Computed values

r2SCAN+rVV10 gives HgCd3S4 (Pmn21) a F_vib(50 K) of 30 meV/atom, a F_vib(100 K) of 23 meV/atom, a F_vib(200 K) of -1 meV/atom, a F_vib(298 K) of -36 meV/atom, a F_vib(600 K) of -185 meV/atom and a F_vib(1000 K) of -442 meV/atom. DFT-r2SCAN gives Tb2SnS5 (Pbam) a F_vib(50 K) of 36 meV/atom, a F_vib(100 K) of 32 meV/atom, a F_vib(200 K) of 16 meV/atom, a F_vib(298 K) of -11 meV/atom, a F_vib(600 K) of -137 meV/atom and a F_vib(1000 K) of -361 meV/atom. DFT-r2SCAN gives ZrNi4P2 (P42/mnm) a F_vib(50 K) of 43 meV/atom, a F_vib(100 K) of 41 meV/atom, a F_vib(200 K) of 28 meV/atom, a F_vib(298 K) of 6 meV/atom, a F_vib(600 K) of -103 meV/atom and a F_vib(1000 K) of -307 meV/atom. DFT-r2SCAN predicts that BaLaBS4 (P21/m) has a F_vib(50 K) of 44 meV/atom, a F_vib(100 K) of 40 meV/atom, a F_vib(200 K) of 23 meV/atom, a F_vib(298 K) of -4 meV/atom, a F_vib(600 K) of -125 meV/atom and a F_vib(1000 K) of -344 meV/atom. DFT-r2SCAN gives GdRh3C (Pm-3m) a F_vib(50 K) of 35 meV/atom, a F_vib(100 K) of 31 meV/atom, a F_vib(200 K) of 12 meV/atom, a F_vib(298 K) of -17 meV/atom, a F_vib(600 K) of -149 meV/atom and a F_vib(1000 K) of -383 meV/atom. r2SCAN+rVV10 predicts that Na(H3PO4)(HSO4) (P21) has a F_vib(50 K) of 147 meV/atom, a F_vib(100 K) of 145 meV/atom, a F_vib(200 K) of 137 meV/atom, a F_vib(298 K) of 124 meV/atom, a F_vib(600 K) of 59 meV/atom and a F_vib(1000 K) of -72 meV/atom. DFT-r2SCAN predicts that cubic Sc2O3 has a F_vib(50 K) of 70 meV/atom, a F_vib(100 K) of 70 meV/atom, a F_vib(200 K) of 64 meV/atom, a F_vib(298 K) of 52 meV/atom, a F_vib(600 K) of -22 meV/atom and a F_vib(1000 K) of -175 meV/atom. r2SCAN+rVV10 predicts that K2Sc2NpS6 (C2/m) has a F_vib(50 K) of 36 meV/atom, a F_vib(100 K) of 33 meV/atom, a F_vib(200 K) of 16 meV/atom, a F_vib(298 K) of -10 meV/atom, a F_vib(600 K) of -134 meV/atom and a F_vib(1000 K) of -358 meV/atom.